First-principles data

LiCu₄In (F4̄3m) by DFT-r2SCAN => unit cell volume (Z = 4) 332.9 Å³
NaLiCa2I6 (R3) by PET-OMat-S (machine-learned potential) => unit cell volume (hexagonal axes) 1154 Å³, number of formula units Z 3
MgCu₂Al₃ (P4/mmm) by MACE-MPA-0 (machine-learned potential) (remark: doubtful: it relaxed to a cell whose proportions differ from the given one's by over 8%) => unit cell volume (Z = 1) 91.68 Å³
hexagonal Rb3Sb (P63/mmc) by revPBE+D3 => unit cell volume (8 atoms) 414.0 Å³
H2CdO2 (Cm) by MACE-MPA-0 (machine-learned potential) => unit cell volume 209.9 Å³, number of atoms in the cell 20, volume per atom 10.49 Å³
MoSe₂ (P6₃/mmc) by HSE06+D3 => unit cell volume (Z = 2) 112.9 Å³, volume per atom 18.82 Å³
NiTiAs₂O₆ (R3) by r2SCAN+rVV10 => unit cell volume (hexagonal axes, 30 atoms) 394.2 Å³, volume per atom 13.14 Å³
Na₂Be₃O₄ (R32) by DFT-r2SCAN => unit cell volume (hexagonal axes) 248.7 Å³, number of formula units Z 3
PdPt₅Fe₂ (I4/mmm) by DFT-PBEsol (remark: not the ground state) => unit cell volume (16 atoms) 228.7 Å³
BaMnNi₃ZnInGeAs (P4/nmm) by DFT-r2SCAN => unit cell volume (Z = 2) 325.8 Å³
Cs2CuAlCl6 (Fm-3m) by DFT-PBEsol => unit cell volume (Z = 4) 951.6 Å³
metacinnabar (HgS) by Stillinger-Weber (force field) => unit cell volume 201.0 Å³, number of atoms in the cell 8, volume per atom 25.13 Å³